Simulation summary

When Ti4OS8Cl6 [C2/c] is calculated with HSE06, the computed smallest valence-to-conduction band separation at the same k-point is 2.73 eV and the computed band gap including spin-orbit coupling is 2.68 eV. We ran r²SCAN on Li3VS4 [P-43m] and found that its computed smallest valence-to-conduction band separation at the same k-point is 2.43 eV. We ran HSE06 on ZnAsP [I212121] and found that its computed smallest valence-to-conduction band separation at the same k-point is 2.17 eV. We ran HSE06 on AsOF [Pna21] and found that its computed smallest valence-to-conduction band separation at the same k-point is 5.63 eV and its computed band gap including spin-orbit coupling is 5.42 eV. We ran r²SCAN on Sn3GeO8 [P3221] and found that its computed smallest valence-to-conduction band separation at the same k-point is 2.64 eV. We ran r²SCAN on Sr5GeAs2 [C2/c] and found that its computed smallest valence-to-conduction band separation at the same k-point is 0.09 eV. When BaTi4N6 [Cmcm] is calculated with HSE06, the computed smallest valence-to-conduction band separation at the same k-point is 1.31 eV and the computed band gap including spin-orbit coupling is 1.07 eV. We ran HSE06 on CsLaCdS3 [Cmcm] and found that its computed smallest valence-to-conduction band separation at the same k-point is 3.64 eV and its computed band gap including spin-orbit coupling is 3.61 eV. When TlAgNpBr6 [P-31c] is calculated with HSE06, the computed smallest valence-to-conduction band separation at the same k-point is 2.01 eV. When CsBiBrF3 [C2/m] is calculated with HSE06, the computed smallest valence-to-conduction band separation at the same k-point is 5.16 eV, the computed band gap including spin-orbit coupling is 4.16 eV and the computed lowest direct energy gap with spin–orbit effects is 4.38 eV. When CdSn3GeTe4Se [P3m1] is calculated with r2SCANh, the computed smallest valence-to-conduction band separation at the same k-point is 0.93 eV, the computed band gap including spin-orbit coupling is 0.68 eV, the mass per unit volume is 5.97 g/cm3 and the energy above the lowest-energy combination of other phases is 45 meV per atom. When Cs2PuI2Cl4 [C2/m] is calculated with r2SCAN+rVV10, the computed smallest valence-to-conduction band separation at the same k-point is 0.98 eV and the computed band gap including spin-orbit coupling is 0.82 eV. We ran HSE06 on K2Al2O3F2 [C2/m] and found that its computed smallest valence-to-conduction band separation at the same k-point is 5.83 eV and its computed band gap including spin-orbit coupling is 5.83 eV. We ran HSE06 on Ba6PN2F3 [C2/m] and found that its computed smallest valence-to-conduction band separation at the same k-point is 1.86 eV and its computed band gap including spin-orbit coupling is 1.86 eV. We ran HSE06 on Rb3Mg2USe6 [C2/m] and found that its computed smallest valence-to-conduction band separation at the same k-point is 2.32 eV. We ran HSE06 on Li2ThP2 [P-3m1] and found that its computed smallest valence-to-conduction band separation at the same k-point is 1.97 eV, its computed band gap including spin-orbit coupling is 1.66 eV and its computed lowest direct energy gap with spin–orbit effects is 1.87 eV. We ran r2SCAN+rVV10 on CsSnTaS5 [P-1] and found that its computed smallest valence-to-conduction band separation at the same k-point is 1.31 eV and its computed band gap including spin-orbit coupling is 1.30 eV. When PbSnS2 (Pnma) is measured, the optical gap is 1.05 eV. We ran HSE06 on PbSnS2 [Pmc21] and found that its computed smallest valence-to-conduction band separation at the same k-point is 1.47 eV and its computed band gap including spin-orbit coupling is 0.83 eV. When kutnahorite (CaMn(CO3)2) is calculated with HSE06, the computed smallest valence-to-conduction band separation at the same k-point is 5.63 eV. When HgRhF6 [R-3] is calculated with HSE06, the computed smallest valence-to-conduction band separation at the same k-point is 2.15 eV. When Ba2LaZn2TaO8 [P4/mmm] is calculated with HSE06, the computed smallest valence-to-conduction band separation at the same k-point is 2.92 eV, the computed band gap including spin-orbit coupling is 1.27 eV and the computed lowest direct energy gap with spin–orbit effects is 2.86 eV. When CsNaCeCl6 [P-31c] is calculated with r2SCAN+rVV10, the computed smallest valence-to-conduction band separation at the same k-point is 1.98 eV. When BaFeSi4O10 [P21212] is calculated with r2SCAN+U, the computed smallest valence-to-conduction band separation at the same k-point is 3.71 eV. When BiInTe [Pnma] is calculated with r2SCANh, the computed smallest valence-to-conduction band separation at the same k-point is 1.29 eV, the mass per unit volume is 6.92 g/cm3 and the energy above the lowest-energy combination of other phases is -10 meV per atom. We ran HSE06 on Cs2RuO4 [Pnma] and found that its computed smallest valence-to-conduction band separation at the same k-point is 2.70 eV. When Na5TcO6 [C2/m] is calculated with HSE06, the computed smallest valence-to-conduction band separation at the same k-point is 2.75 eV and the computed band gap including spin-orbit coupling is 2.74 eV. When MgCdO2 [Cm] is calculated with r²SCAN, the computed smallest valence-to-conduction band separation at the same k-point is 1.46 eV. We ran GW (G0W0@r2SCAN) on CaW2O6 [C2/m] and found that its computed smallest valence-to-conduction band separation at the same k-point is 1.62 eV, its VBM splitting between the two spin channels is 3.54 eV, its energy separation between the spin-up and spin-down conduction band minima is 0.12 eV, its Z factor at the valence band edge is 0.71 and its quasiparticle weight at the conduction band minimum is 0.71. When rock-salt BaTe [Fm-3m] is calculated with r2SCAN+rVV10, the computed smallest valence-to-conduction band separation at the same k-point is 2.28 eV and the computed band gap including spin-orbit coupling is 1.65 eV. We ran HSE06 on C22H22Cl2S2 [P-1] and found that its computed smallest valence-to-conduction band separation at the same k-point is 3.40 eV and its computed band gap including spin-orbit coupling is 3.25 eV. When K2PO2N [Cmcm] is calculated with HSE06, the computed smallest valence-to-conduction band separation at the same k-point is 4.54 eV and the computed band gap including spin-orbit coupling is 4.54 eV. When Co2O(CO3)2 [C2] is calculated with HSE06, the computed smallest valence-to-conduction band separation at the same k-point is 3.10 eV.